Formula  Space group  Method  Result
Ba2CeBiO6  R-3  DFT (r2SCAN)  energy above the ground-state hull 32 meV atom⁻¹; cohesive energy E_c 5.42 eV/atom; total DOS at the Fermi energy 0.41 per eV per atom; unrenormalised electronic heat capacity coefficient 9.7 mJ/(mol K²); theoretical density 7.07 g/cm^3; DFT+SOC formation energy -2.633 eV/atom
rhombohedral Sc4RuCu2Ga  R-3m  DFT (r2SCAN)  energy above the ground-state hull 0.0 meV atom⁻¹; cohesive energy E_c 4.62 eV/atom; total DOS at the Fermi energy 0.54 per eV per atom; unrenormalised electronic heat capacity coefficient 10.24 mJ/(mol K²); theoretical density 5.75 g/cm^3
orthorhombic YPtGe  Pnma  DFT (r2SCAN)  energy above the ground-state hull 0.0 meV atom⁻¹; cohesive energy E_c 5.79 eV/atom; total DOS at the Fermi energy 0.39 per eV per atom; unrenormalised electronic heat capacity coefficient 2.76 mJ/(mol K²); theoretical density 10.19 g/cm^3; DFT+SOC formation energy -1.221 eV/atom
tetragonal Cr3N2  I4/mmm  DFT (r2SCAN)  energy above the ground-state hull 83 meV atom⁻¹; cohesive energy E_c 4.61 eV/atom; total DOS at the Fermi energy 0.10 per eV per atom; unrenormalised electronic heat capacity coefficient 1.25 mJ/(mol K²); theoretical density 6.14 g/cm^3
YRh2Ir  R-3m  DFT (r2SCAN)  energy above the ground-state hull 54 meV atom⁻¹; cohesive energy E_c 6.11 eV/atom; total DOS at the Fermi energy 0.91 per eV per atom; unrenormalised electronic heat capacity coefficient 8.60 mJ/(mol K²); theoretical density 11.71 g/cm^3; DFT+SOC formation energy -0.588 eV/atom
tetragonal La2Pd3P4  P-4m2  DFT (r2SCAN)  energy above the ground-state hull 9 meV atom⁻¹; cohesive energy E_c 4.88 eV/atom; total DOS at the Fermi energy 0.34 per eV per atom; unrenormalised electronic heat capacity coefficient 7.20 mJ/(mol K²); theoretical density 7.01 g/cm^3
orthorhombic YMnC2  Cmcm  DFT (r2SCAN)  energy above the ground-state hull 10 meV atom⁻¹; cohesive energy E_c 5.99 eV/atom; total DOS at the Fermi energy 0.18 per eV per atom; unrenormalised electronic heat capacity coefficient 1.72 mJ/(mol K²); theoretical density 5.74 g/cm^3
monoclinic Pd6Au3In  P21/m  DFT (r2SCAN)  energy above the ground-state hull 24 meV atom⁻¹; cohesive energy E_c 3.97 eV/atom; total DOS at the Fermi energy 0.50 per eV per atom; unrenormalised electronic heat capacity coefficient 11.9 mJ/(mol K²); theoretical density 13.83 g/cm^3; DFT+SOC formation energy -0.248 eV/atom
Ca5PdAg4  P4/mmm  DFT (r2SCAN)  energy above the ground-state hull 30 meV atom⁻¹; cohesive energy E_c 2.96 eV/atom; total DOS at the Fermi energy 0.62 per eV per atom; unrenormalised electronic heat capacity coefficient 14.6 mJ/(mol K²); theoretical density 5.06 g/cm^3
monoclinic Ni8Zn2Sn  C2/m  DFT (r2SCAN)  energy above the ground-state hull 46 meV atom⁻¹; cohesive energy E_c 4.04 eV/atom; total DOS at the Fermi energy 0.72 per eV per atom; unrenormalised electronic heat capacity coefficient 18.8 mJ/(mol K²); theoretical density 9.32 g/cm^3; DFT+SOC formation energy -0.095 eV/atom
hexagonal Ti4ZnInN2  P-6m2  DFT (r2SCAN)  energy above the ground-state hull 18 meV atom⁻¹; cohesive energy E_c 5.20 eV/atom; total DOS at the Fermi energy 0.49 per eV per atom; unrenormalised electronic heat capacity coefficient 9.28 mJ/(mol K²); theoretical density 6.08 g/cm^3
orthorhombic LaAg3Al2  Cmmm  DFT (r2SCAN)  energy above the ground-state hull 0.0 meV atom⁻¹; cohesive energy E_c 3.65 eV/atom; total DOS at the Fermi energy 0.40 per eV per atom; unrenormalised electronic heat capacity coefficient 5.70 mJ/(mol K²); theoretical density 7.09 g/cm^3